First-principles data

Formula, Space group, Functional, Result
NiPd₁₄Te, Amm2, r2SCAN, nickel 3d occupation number per atom 8.7; Ni 3d-band center vs. EF (occupied states) -1.91 eV; palladium 4d occupation number per atom 9.3; Pd 4d-band center vs. EF (occupied states) -2.56 eV; tellurium 5s occupation number per atom 1.7; Te 5s-band center vs. EF (occupied states) -12.80 eV
C12H17NO4, C2/c, r2SCAN+rVV10, carbon 2p occupation number per atom 2.8; centroid of the occupied C 2p PDOS (E_VBM = 0) -4.56 eV; hydrogen 1s occupation number per atom 0.6; centroid of the occupied H 1s PDOS (E_VBM = 0) -5.09 eV; oxygen 2p occupation number per atom 4.7; centroid of the occupied O 2p PDOS (E_VBM = 0) -2.61 eV
Ni₄Sc₃Si₂Sn₂, Immm, r2SCAN, tin 5p occupation number per atom 3.2; Sn 5p-band center vs. EF (occupied states) -2.73 eV; silicon 3p occupation number per atom 3.2; Si 3p-band center vs. EF (occupied states) -3.57 eV
CrHf₃S₆, R3̄, r2SCAN, chromium 3d occupation number per atom 4.8; Cr 3d-band center vs. EF (occupied states) -2.15 eV; hafnium 5d occupation number per atom 2.8; sulfur 3p occupation number per atom 4.6; S 3p-band center vs. EF (occupied states) -4.50 eV
Al₆CaPd₄, P6̄m2, r2SCAN, palladium 4d occupation number per atom 9.4; Pd 4d-band center vs. EF (occupied states) -3.96 eV; aluminum 3p occupation number per atom 2.2; Al 3p-band center vs. EF (occupied states) -3.55 eV
CrPd₁₄Te, P4/mmm, r2SCAN, tellurium 5p occupation number per atom 3.7; Te 5p-band center vs. EF (occupied states) -5.76 eV
CeNCl, R-3m, r2SCAN+rVV10, cerium 5d occupation number per atom 1.8; centroid of the occupied Ce 5d PDOS (E_VBM = 0) -2.88 eV; cerium 4f occupation number per atom 0.9; centroid of the occupied Ce 4f PDOS (E_VBM = 0) -1.23 eV; nitrogen 2p occupation number per atom 3.7; centroid of the occupied N 2p PDOS (E_VBM = 0) -1.61 eV
C₁₀H₁₂N₂O₁₀Zn₂, P2₁/c, r2SCAN+rVV10, carbon 2p occupation number per atom 2.4; centroid of the occupied C 2p PDOS (E_VBM = 0) -5.32 eV; oxygen 2p occupation number per atom 4.8; centroid of the occupied O 2p PDOS (E_VBM = 0) -3.47 eV